Computed values

r2SCAN predicts that Ca3MgPNI2 (Pm) has a cell volume V (8 atoms) of 201.0 Å³. PBEsol predicts that SrPtIn (P213, no. 198) has a cell volume V (12 atoms) of 339.5 Å³ and a volume per atom of 28.29 Å³. r2SCAN gives Rb2KInF6 (Fm-3m) a cell volume V (40 atoms) of 760.1 Å³. PBEsol predicts that ordered Ge1.5Sn1.5N4 (Pm, no. 6) has a cell volume V (14 atoms) of 201.7 Å³.